| Crystal | Space group | Theory | Unit cell volume [Å³] | Number of atoms in the cell |
|---|---|---|---|---|
| ThCoGa4 | Cmcm | r2SCAN meta-GGA | 423.4 | 24 |